Calculated properties

r²SCAN with HSE06 band edges run on Cu2TiTe3 (space group C2/m), interstitial Te, in the growth that favours it most (remark: further charges may be stable) finished: formation energy at the VBM for charge state 0 = 2.10 eV
DFT (r2SCAN) run on Ga3GeIr4La2 (space group P-4m2) finished: Re ε_r at 633 nm wavelength = -1.9, imaginary dielectric function ε_2(633 nm) = 21
DFT (r2SCAN) run on AgSn5 (space group Cmmm) finished: imaginary dielectric function ε_2 (interband only) at 3 eV = 7.6, imaginary dielectric function ε_2 (interband only) at 5 eV = 2.8
DFT-PBEsol run on Be4Ru(150) surface (space group Cmcm) finished: E_vac − E_F = 5.07 eV
r²SCAN with HSE06 band edges run on crystalline Ta3Zr/amorphous HfSiO4 gate stack, with 2 interfacial O atoms per nm² (remark: a learned potential made the glass; doubtful) finished: φ_Bp = 4.832 eV
hybrid DFT (HSE06) run on Na6OSe2 (space group P-3m1) finished: E_form = -1.14 eV atom⁻¹
DFT (r2SCAN) run on Ga4GeSi2As6Se3 (space group C2) finished: D_calc = 4.87 g/cm³, decomposition energy (negative if stable) = 69 meV per atom, cohesion energy = 3.41 eV atom⁻¹
r²SCAN+U run on Ni5O15Sr6 (space group R32), at 600 K finished: Λ_median of heat-carrying phonons = 9.2 nm, v_median of heat-carrying phonons = 2.8 km/s, median relaxation time of heat-carrying phonons = 3.0 ps
DFT (r2SCAN) run on LiMo4Nd2O16Tl (space group C2/c) finished: number of 6s electrons per thallium atom in filled states = 1.9, Tl 6s-band center vs. VBM (occupied states) = -1.82 eV, number of 6p electrons per thallium atom in filled states = 0.4, Tl 6p-band center vs. VBM (occupied states) = -3.26 eV, number of 5d electrons per neodymium atom in filled states = 1.1, Nd 5d-band center vs. VBM (occupied states) = -3.65 eV
r²SCAN+SOC run on Be2(BO3)(OH) (space group Pbca), electrons finished: Seebeck coefficient S at room temperature and doping concentration 1e+18 cm⁻³ = -418 uV/K, Seebeck coefficient S at room temperature and doping concentration 1e+19 cm⁻³ = -225 uV/K, Seebeck coefficient S at room temperature and doping concentration 1e+20 cm⁻³ = -69 uV/K
r²SCAN with HSE06 band edges run on NaO4PZn (space group P21/c), missing O atom (V_O), site 4e at 0.31 0.64 0.09, in the growth that favours it most (remark: further charges may be stable) finished: formation energy at the VBM for charge state +2 = -3.50 eV, formation energy at the VBM for charge state +1 = -0.56 eV, formation energy at the VBM for charge state 0 = 1.30 eV
PBE0 run on Ba7Ca8NiO32 (space group P1) (remark: the magnetic order is undecided) finished: magnetic moment = 0.04 Bohr magnetons per atom
DFT (r2SCAN) run on Co7Nb6 μ phase finished: E_form = -0.08 eV atom⁻¹
r²SCAN+rVV10 run on LuRh2(111) on Ti5Al2C3(0001) finished: work of interfacial separation = 5.28 J/m2, shortest distance across the interface = 2.62 Å, contact potential V_c = 0.41 eV
DFT (r2SCAN) run on CaY2MgO (space group P4/mmm) finished: theoretical VBM–CBM gap = 0.00 eV
hybrid DFT (HSE06) run on C11H17FN8O3 (space group P-1) finished: theoretical VBM–CBM gap = 3.93 eV
r²SCAN shifted to the HSE06 gap+SOC run on At2Ge (space group P-3m1) finished: theoretical optical absorption onset relative to E_g = 0.14 eV, direct-transition absorption onset at α = 10 × 10⁴ cm⁻¹ = 1.72 eV, direct-transition absorption coefficient α(589 nm) = 21 per μm, maximum theoretical PV efficiency for a 0.5-micrometer-thick absorber (direct absorption only) = 29.2 %
r²SCAN+rVV10 run on C4H8N2O2S (space group P-1) finished: number of 2p electrons per carbon atom in filled states = 2.9, C 2p-band center vs. VBM (occupied states) = -5.29 eV, number of 1s electrons per hydrogen atom in filled states = 0.6, H 1s-band center vs. VBM (occupied states) = -5.53 eV, number of 2p electrons per oxygen atom in filled states = 4.5, O 2p-band center vs. VBM (occupied states) = -3.07 eV
r²SCAN with HSE06 band edges run on O2Sr (space group Pnma), missing Sr atom (V_Sr), in equilibrium with the phases into which the crystal would decompose (remark: further charges may be stable) finished: defect formation energy at mid-gap = 0.07 eV
hybrid DFT (HSE06) run on SeS (space group P212121) finished: theoretical minimum vertical gap between the valence and conduction bands = 2.22 eV, theoretical E_g^SOC = 2.08 eV
DFT (r2SCAN) run on Li2SSe3Ta2 (space group P3m1), Cl incorporated on the Se sublattice (Cl_Se) (site 3 of 3), 1 in 12 finished: a-axis length = 3.440 Å, lattice parameter c = 13.55 Å, mean dopant-site bond length (CN = 6) = 2.692 Å, volumetric strain based on volume per atom = -0.340 %
r²SCAN+rVV10 run on AsBiCa2 (space group P4/mmm) finished: volume per atom = 26.6 Å³ per atom
DFT (r2SCAN) run on Ir2RuSi5Ti (space group P3m1) finished: volume per atom = 15.6 Å³ per atom
DFT (r2SCAN) run on ErO6RuSr2 (space group P21/c), at 600 K finished: frequency ω at which the normalized cumulative κ_L reaches 50% = 59 cm⁻¹, frequency ω at which the normalized cumulative κ_L reaches 90% = 188 cm⁻¹